DFT results

## BaCoN3 (space group Cmcm, no. 63)
DFT (r2SCAN) results
mean Bader basin volume (Ba): 24.2 Å³
mean Bader basin volume (Co): 10.6 Å³
mean Bader basin volume (N): 13.3 Å³

## amorphous Hf62Ti38 oxide
r²SCAN+rVV10 results
remark: a learned potential made the glass; this method failed its lab check; its conductivities tend to be low
Allen-Feldman thermal conductivity (600 K): 1.03 W/(m K)